DFT results

## Y2TeSe2 (Immm)
PBEsol, with HSE06's band energies results
electron momentum relaxation time: 17 fs
thermopower magnitude at an electron density of 10¹⁸ cm⁻³ from the same model: 370 uV/K
conduction-band density-of-states mass from the HSE06 band structure: 0.49 m_0
relative contribution of acoustic modes to the resistivity of holes, to the nearest 5%: 5 %
τm (holes): 21 fs
mobility of holes along the most favourable axis, computed using full matrix elements: 150 cm²/(V s)